Calculated properties

We ran r2SCAN+rVV10 on AgLa3SiTe7 (P6_3, No. 173) and found that its nearest neighbours (Si–Te) is 2.49 Å, its nearest neighbours (Ag–Te) is 2.71 Å and its nearest neighbours (La–Te) is 3.25 Å.